Nb<sub>2</sub>GaLuO<sub>8</sub> [Cm, #8] by DFT-PBEsol -> speed of sound (shear waves, polycrystal) 2.839 km s⁻¹, Debye temperature derived from elastic moduli 399.4 K
Zn<sub>2</sub>HgSe<sub>3</sub> [C2, #5] by DFT-PBEsol -> speed of sound (shear waves, polycrystal) 1.875 km s⁻¹, Debye temperature derived from elastic moduli 222.8 K
GaAl<sub>2</sub>In<sub>2</sub>N<sub>4</sub>As [Imm2, #44] by DFT-PBEsol -> speed of sound (shear waves, polycrystal) 3.324 km s⁻¹, Debye temperature derived from elastic moduli 456.1 K
Hg<sub>2</sub>Cd<sub>2</sub>S<sub>3</sub>Te [Pc, #7] by PET-OMat-S (machine-learned potential) -> speed of sound (shear waves, polycrystal) 1.552 km s⁻¹, Debye temperature derived from elastic moduli 169.4 K
YSi2 [C2/m] by DFT-HSE06 -> speed of sound (shear waves, polycrystal) 3.894 km s⁻¹, Debye temperature derived from elastic moduli 476.3 K
MgCd3HgSeTe4 [Cm] by DFT-r2SCAN -> speed of sound (shear waves, polycrystal) 1.568 km s⁻¹, Debye temperature derived from elastic moduli 162.4 K
Ni<sub>2</sub>Pt<sub>9</sub>Cu<sub>3</sub>W<sub>2</sub> [Fmm2, #42] by MACE-MPA-0 (machine-learned potential) -> speed of sound (shear waves, polycrystal) 2.174 km s⁻¹, Debye temperature derived from elastic moduli 298.9 K
SrCaHf3O8 [Cm] by DFT-PBEsol -> speed of sound (shear waves, polycrystal) 2.704 km s⁻¹, Debye temperature derived from elastic moduli 370.1 K
Rb2ZnI3Cl [Immm] by DFT-PBEsol -> speed of sound (shear waves, polycrystal) 1.120 km s⁻¹, Debye temperature derived from elastic moduli 113.1 K
CoAuNa<sub>2</sub>O<sub>4</sub> [Cm, #8] by DFT-PBEsol (remark: doubtful: it relaxed to a cell whose proportions differ from the given one's by over 8%) -> speed of sound (shear waves, polycrystal) 1.842 km s⁻¹, Debye temperature derived from elastic moduli 255.1 K
PtPd<sub>5</sub>Yb<sub>2</sub> [I4/mmm, #139] by DFT-r2SCAN -> speed of sound (shear waves, polycrystal) 1.927 km s⁻¹, Debye temperature derived from elastic moduli 251.0 K
ordered Si<sub>0.5</sub>Ge<sub>0.5</sub> [I2<sub>1</sub>2<sub>1</sub>2<sub>1</sub>, #24] by DFT-PBEsol -> speed of sound (shear waves, polycrystal) 3.791 km s⁻¹, Debye temperature derived from elastic moduli 450.4 K
BeCaSrP<sub>2</sub> [Cmc2<sub>1</sub>, #36] by DFT-PBEsol -> speed of sound (shear waves, polycrystal) 3.432 km s⁻¹, Debye temperature derived from elastic moduli 409.7 K
Ba2SrPbTe4 [P2/m] by DFT-r2SCAN -> speed of sound (shear waves, polycrystal) 1.875 km s⁻¹, Debye temperature derived from elastic moduli 181.3 K
ordered In<sub>0.8</sub>Al<sub>0.2</sub>N [Imm2, #44] by DFT-PBEsol -> speed of sound (shear waves, polycrystal) 3.100 km s⁻¹, Debye temperature derived from elastic moduli 425.1 K
Na<sub>4</sub>H<sub>4</sub>TeS<sub>3</sub> [P1, #1] by DFT-r2SCAN -> speed of sound (shear waves, polycrystal) 2.059 km s⁻¹, Debye temperature derived from elastic moduli 259.9 K
EuCu4P3 [P4/mmm] by DFT-HSE06 -> speed of sound (shear waves, polycrystal) 2.941 km s⁻¹, Debye temperature derived from elastic moduli 391.5 K
AgScSrS<sub>3</sub> [Cmcm, #63] by DFT-HSE06 -> speed of sound (shear waves, polycrystal) 2.430 km s⁻¹, Debye temperature derived from elastic moduli 291.1 K
Co<sub>4</sub>Nb<sub>3</sub>TaSi<sub>4</sub> [P-43m, #215] by SevenNet-0 (machine-learned potential) -> speed of sound (shear waves, polycrystal) 2.351 km s⁻¹, Debye temperature derived from elastic moduli 321.7 K
ordered Sn<sub>0.5</sub>Si<sub>2.5</sub>N<sub>4</sub> [I-4, #82] by DFT-PBEsol -> speed of sound (shear waves, polycrystal) 5.221 km s⁻¹, Debye temperature derived from elastic moduli 793.5 K
TiVSn2O8 [Immm] by PBE0 -> speed of sound (shear waves, polycrystal) 4.488 km s⁻¹, Debye temperature derived from elastic moduli 670.4 K
Mo<sub>4</sub>WCoNbTa<sub>2</sub> [Cm, #8] by MACE-MPA-0 (machine-learned potential) -> speed of sound (shear waves, polycrystal) 2.720 km s⁻¹, Debye temperature derived from elastic moduli 360.6 K
MgBaH<sub>2</sub>O<sub>2</sub>At<sub>2</sub> [Cm, #8] by DFT-PBEsol -> speed of sound (shear waves, polycrystal) 1.101 km s⁻¹, Debye temperature derived from elastic moduli 129.3 K
Ag4Zn2Si2Se3S5 [P1] by DFT-PBEsol -> speed of sound (shear waves, polycrystal) 2.041 km s⁻¹, Debye temperature derived from elastic moduli 246.4 K